Crystal & Space group & Method & Result \\
\hline
C$_{2}$H$_{6}$Cu & P2$_{1}$/c, #14 & r2SCAN+D3(BJ) & conventional cell volume (Z = 2) 133.9 Å³ \\
SnSiO$_{4}$ & Cmmm, #65 & PBE & conventional cell volume 123.4 Å³; number of formula units Z 2 \\
NH4HPCl3 & C2/m & r2SCAN+D4 & conventional cell volume 628.0 Å³; number of formula units Z 4; volume per atom 15.70 Å³ \\
GeSi$_{13}$ & Cm, #8 & Tersoff (force field) & conventional cell volume (Z = 2) 565.8 Å³ \\
Zr$_{3}$S$_{5}$Se & R3, #146 & LDA & conventional cell volume (hexagonal axes) 583.5 Å³; number of formula units Z 3 \\
NbIBr$_{3}$ & C2, #5 & r2SCAN+rVV10 & conventional cell volume (Z = 4) 619.2 Å³ \\
MgHfCuIn & Imm2, #44 & HSE06 & conventional cell volume 151.9 Å³; number of atoms in the cell 8 \\
hexagonal lanthanum(III) oxide & - & PBE & conventional cell volume (Z = 1) 82.94 Å³ \\
SnOHCl & Pmm2, #25 & SevenNet-0 (machine-learned potential) & conventional cell volume 67.81 Å³; number of formula units Z 1 \\
krypton (Kr) & P6$_{3}$/mmc, #194 & PET-MAD-S 1.6+D3(BJ) (machine-learned potential) & conventional cell volume (2 atoms) 94.08 Å³ \\
niningerite (magnesium sulphide) & - & LDA & conventional cell volume (Z = 4) 136.7 Å³; volume per atom 17.09 Å³ \\
NbVMo2 & Fm-3m & PET-MAD-S 1.6 (machine-learned potential) & conventional cell volume (16 atoms) 252.4 Å³; volume per atom 15.77 Å³ \\
Ca5Sc2O8 & C2/m & PBE0 & conventional cell volume (30 atoms) 411.0 Å³ \\
CdGa$_{4}$Sb$_{4}$Se & Imm2, #44 & rev-vdW-DF2 & conventional cell volume (20 atoms) 588.0 Å³ \\
Nb5Ru6Pt & Immm & SevenNet-0 (machine-learned potential) & conventional cell volume 382.3 Å³; number of atoms in the cell 24; volume per atom 15.93 Å³ \\
CsAlS$_{2}$ & C2/c, #15 & SCAN & conventional cell volume 492.7 Å³; number of formula units Z 4; volume per atom 30.79 Å³ \\